At the HSE12s level, AlIr2TaCa (space group I-4m2) shows a cell volume V of 191.2 Å³ and a number of atoms in the cell of 10.

At the PET-MAD-S 1.6 (machine-learned potential) level, Pd5PbAs (space group P4/mmm) shows a cell volume V (Z = 1) of 117.3 Å³.

At the r²SCAN level, Ir5TaSc2B2 (space group P4/mbm) shows a cell volume V of 279.6 Å³ and a number of atoms in the cell of 20.

At the r2SCAN+U level, Mn2CaF6 (space group P-3m1) shows a cell volume V of 109.4 Å³ and a number of formula units Z of 1.

According to r²SCAN, CdAuIn (space group F-43m) has a cell volume V of 278.3 Å³ and a number of formula units Z of 4.

According to B3LYP, Bi8Lu7LaO32 (space group I4) has a cell volume V (Z = 2) of 1272 Å³.

According to PET-OMAD-S (machine-learned potential), Mg4LaGe3 (space group P4/mmm) has a cell volume V of 173.7 Å³ and a number of formula units Z of 1.

According to r²SCAN, magnesium metastannate (space group Pbca) has a cell volume V (Z = 16) of 1030 Å³.

At the PBE level, WZ gallium(III) arsenide shows a cell volume V of 95.92 Å³, a number of formula units Z of 2 and a volume per atom of 23.98 Å³.

At the r²SCAN level, V5GeB2 (space group I4/mcm) shows a cell volume V of 362.2 Å³ and a number of atoms in the cell of 32.

According to r²SCAN, In3AlP2Sb2 (space group Pm) has a cell volume V of 460.7 Å³ and a number of formula units Z of 2.

At the PBEsol+D3(BJ)-ATM level, MgTe (space group F-43m) shows a cell volume V (8 atoms) of 258.0 Å³.

At the PBEsol level, VTi4 (space group I4/m) shows a cell volume V of 158.5 Å³ and a number of formula units Z of 2.

According to PBEsol, YMnO3 (space group P63cm) has a cell volume V of 362.4 Å³, a number of formula units Z of 6 and a volume per atom of 12.08 Å³.

According to r2SCAN+rVV10, Rb5Li4Mg6H7F14 (space group Cmmm) has a cell volume V of 860.4 Å³ and a number of atoms in the cell of 72.

At the r²SCAN level, GaZnLi3S4 (space group Pc) shows a cell volume V of 327.1 Å³ and a number of formula units Z of 2.

At the r2SCAN+rVV10 level, Nb3Bi2Te5 (space group R3m) shows a cell volume V (hexagonal axes, Z = 6) of 1484 Å³.

At the r²SCAN level, Ru3TaGe2 (space group P4/mmm) shows a cell volume V of 85.66 Å³ and a number of formula units Z of 1.

At the OFR2 level, Ti2WSi2 (space group P4/mbm) shows a cell volume V (10 atoms) of 145.2 Å³.

At the PET-MAD-S 1.6 (machine-learned potential) level, Ag4Zn5Al (space group P4/mmm) shows a cell volume V of 155.3 Å³ and a number of formula units Z of 1.

According to r²SCAN, PtPdK4S4 (space group Cm) has a cell volume V (Z = 2) of 497.9 Å³ and a volume per atom of 24.89 Å³.

According to r2SCAN+rVV10, MgK2GeSe4 (space group I-42m) has a cell volume V (Z = 2) of 421.9 Å³ and a volume per atom of 26.37 Å³.

At the r2SCAN+SOC level, Nb3B2 (space group P4/mbm) shows a cell volume V of 126.9 Å³, a number of atoms in the cell of 10 and a volume per atom of 12.69 Å³.

At the PET-OMat-S (machine-learned potential) level, In7P2As5 (space group R3m) shows a cell volume V (hexagonal axes) of 1206 Å³ and a number of formula units Z of 3.

According to r²SCAN, Sn3Al3Pt4Pd4Hf6 (space group P-4m2) has a cell volume V (Z = 1) of 381.2 Å³ and a volume per atom of 19.06 Å³.

At the PET-MAD-S 1.6+D3(BJ) (machine-learned potential) level, In6AlGaP2Sb6 (space group Imm2) shows a cell volume V of 977.2 Å³ and a number of formula units Z of 2.

At the PBE level, MoWN (space group I41md) shows a cell volume V of 146.7 Å³ and a number of atoms in the cell of 12.

According to rev-vdW-DF2, dehydroxylated pyrophyllite (Al2Si4O11) (space group P-1) has a cell volume V of 222.6 Å³, a number of formula units Z of 1 and a volume per atom of 13.09 Å³.

At the r2SCAN+D4 level, Fr3SbTe3 (space group R3m) shows a cell volume V (hexagonal axes) of 1032 Å³ and a number of formula units Z of 3.

According to r²SCAN, CoCeSb2 (space group P4/nmm) (remark: doubtful) has a cell volume V of 187.2 Å³ and a number of formula units Z of 2.

At the PBEsol level, Li4Si2S5O (space group Cm) shows a cell volume V of 410.3 Å³ and a number of formula units Z of 2.

At the PBEsol level, Cu3V2Ti2 (space group P3m1) shows a cell volume V (Z = 1) of 91.98 Å³.